Simulation summary

Calculations on the magnesium mercury zinc sulfide MgHg2Zn2S5 (C2221) with HSE06 yield a cell volume V of 911.3 Å³ and a number of formula units Z of 4.
With PBE, we obtain for the sodium silver oxide NaAgO (F-43m) a unit cell volume (12 atoms) of 185.1 Å³.
With HSE06, we obtain for SrHfNbVO8 (Cm) a unit-cell volume (Z = 2) of 389.6 Å³ and a volume per atom of 16.23 Å³.
Calculations on Cd5SSe3Te (Imm2) with PET-OMat-S (machine-learned potential) yield a volume of the conventional unit cell of 606.4 Å³ and a number of formula units Z of 2.
Calculations on TlV3O8 (P21/m) with r2SCAN yield a volume of the unit cell (24 atoms) of 327.8 Å³.
Calculations on the yttrium scandium aluminum nitride YSc3Al2N6 (P2/m) with r2SCAN yield a volume of the unit cell of 132.6 Å³ and a number of atoms in the cell of 12.
Calculations on ordered In0.6Ga0.2Al0.2P (R3m) with MACE-MPA-0+D3(BJ) (machine-learned potential) yield a unit cell volume (hexagonal axes) of 707.6 Å³ and a number of atoms in the cell of 30.
With PET-MAD-S 1.6 (machine-learned potential), we obtain for SnGe2WO8 (Cmm2) a volume of the conventional unit cell (Z = 2) of 254.6 Å³ and a volume per atom of 10.61 Å³.
Calculations on MgSnO2(OH)2 (P21/c) with r²SCAN+rVV10 yield a cell volume of 293.4 Å³ and a number of formula units Z of 4.
Calculations on HgB2CGe (Pmn21) with PBEsol yield a unit cell volume of 144.8 Å³ and a number of formula units Z of 2.
Calculations on chalcopyrite AgInSe2 (I-42d) with PBE yield a volume of the unit cell (16 atoms) of 463.2 Å³.
With PBEsol, we obtain for LaYSbBi (R3m) a cell volume V (hexagonal axes, Z = 3) of 382.3 Å³.
With MACE-MPA-0 (machine-learned potential), we obtain for B20 RhSi a volume of the conventional unit cell of 104.8 Å³ and a number of atoms in the cell of 8.
Calculations on full-Heusler Fe2TiSi with r2SCAN yield a unit cell volume (16 atoms) of 179.5 Å³ and a volume per atom of 11.22 Å³.
With SevenNet-0 (machine-learned potential), we obtain for Sn (Fm-3m) a volume of the conventional unit cell (4 atoms) of 111.9 Å³ and a volume per atom of 27.97 Å³.
Calculations on Ni2P5O16 (P2/c) with r²SCAN+U yield a unit cell volume of 588.8 Å³ and a number of formula units Z of 2.
With HSE06, we obtain for LiCuGa2O4 (P-6m2) a cell volume V (Z = 1) of 86.70 Å³.
Calculations on ordered Hf0.5Ti2.5Rh4In (P2/m) with PET-OMAD-S (machine-learned potential) yield a volume of the conventional unit cell of 242.6 Å³ and a number of atoms in the cell of 16.
With r2SCAN, we obtain for the sodium lanthanum scandium selenide Na4LaSc3Se8 (R-3m) a unit cell volume (hexagonal axes, 48 atoms) of 1175 Å³.
With r2SCAN, we obtain for the scandium zinc boride Sc2ZnB6 (R-3m) a volume of the unit cell (hexagonal axes, 27 atoms) of 263.5 Å³.
Calculations on PdSi3P2 (P1) with r2SCAN yield a cell volume (12 atoms) of 206.4 Å³ and a volume per atom of 17.20 Å³.
With r2SCAN, we obtain for the gold tin phosphide Au2SnP2 (Cmcm) a cell volume V of 412.8 Å³, a number of formula units Z of 4 and a volume per atom of 20.64 Å³.
Calculations on the radium strontium silver antimonide Ra2SrAg3Sb3 (P6322) with r²SCAN+rVV10 yield a volume of the unit cell (Z = 2) of 568.8 Å³.
Calculations on C6H4ClN3 (Fdd2) with r²SCAN+rVV10 yield a cell volume V of 2491 Å³ and a number of formula units Z of 16.
With r2SCAN, we obtain for intermetallic CoZn2In (P21) a unit-cell volume (Z = 20) of 1294 Å³.
With r2SCAN, we obtain for Ga2GeO5 (P-1) a unit cell volume of 337.6 Å³, a number of formula units Z of 4 and a volume per atom of 10.55 Å³.
Calculations on GaAl3Se4 (P3m1) with HSE06 yield a conventional cell volume (8 atoms) of 221.4 Å³.
Calculations on the yttrium ruthenium gallium boride YRu2Ga2B (P4/mmm) with r2SCAN yield a unit cell volume (Z = 1) of 93.54 Å³.
Calculations on Mn3AgC (Pm-3m) with r2SCAN yield a unit cell volume of 67.40 Å³ and a number of atoms in the cell of 5.
Calculations on intermetallic PdAg5Sn2 (Pmm2) with PET-OMat-S (machine-learned potential) yield a volume of the conventional unit cell (Z = 1) of 150.8 Å³.
Calculations on intermetallic Hf3Ta (Fm-3m) with r2SCAN yield a unit cell volume (16 atoms) of 338.2 Å³.
Calculations on the gallium oxide Ga4O3 (P21/m) with LDA yield a unit cell volume of 178.3 Å³ and a number of atoms in the cell of 14.